formula  space group  system  theory  result
filled skutterudite KFe4Sb12  -  double counting: fixed, kelvin: 600  PBEsol+DMFT at 600 K with a fixed double counting, paramagnetic  DMFT gap in the paramagnetic phase 0.0 eV; m*/m_DFT from DMFT 1.80; Sommerfeld parameter γ per f.u. in dynamical mean-field theory (DMFT) 160.2 mJ/(mol K²); long-time μ_loc (DMFT) 0.90 μB; instantaneous local moment from dynamical mean-field theory 1.83 μB
ZrNbMn3Ga  P-3m1  double counting: fixed, bands: r2scan, kelvin: 600  r2SCAN+DMFT at 600 K with a fixed double counting, paramagnetic  DMFT gap in the paramagnetic phase 0.0 eV; largest long-lived local moment of the paramagnet along a single axis from dynamical mean-field theory 1.11 μB; largest instantaneous local magnetic moment along one axis from DMFT 2.34 μB